Computed values

Task: estimate the diffusion Monte Carlo on cohesion (with LDA's fixed nodes, against r²SCAN) result for Sr2(CN2)Cl2 [C2/m].
Answer: DMC correction to E_coh -0.02 eV/atom

Q: What does diffusion Monte Carlo on cohesion (with LDA's fixed nodes, against r²SCAN) give for Li2SiSe3 [Cmc2_1, orthorhombic]?
A: The DMC correction to E_coh is 0.08 eV/atom.

Q: What does diffusion Monte Carlo on cohesion (with LDA's fixed nodes, against r²SCAN+rVV10) give for Sc2S3 [C2/m]?
A: The DMC correction to E_coh is -0.30 eV/atom.

Task: estimate the diffusion Monte Carlo on cohesion (with LDA's fixed nodes, against r²SCAN) result for chalcopyrite NaPN2.
Answer: DMC correction to E_coh 0.00 eV/atom

Q: What does diffusion Monte Carlo on cohesion (with LDA's fixed nodes, against r²SCAN+rVV10) give for (C6H16O2N2)(HI2O6)(IO3) [P2_1, monoclinic]?
A: The DMC correction to E_coh is -0.12 eV/atom.

Q: What does diffusion Monte Carlo on cohesion (with LDA's fixed nodes, against r²SCAN) give for Ca2SiB2O7 [P-42_1m, tetragonal]?
A: The DMC correction to E_coh is -0.04 eV/atom.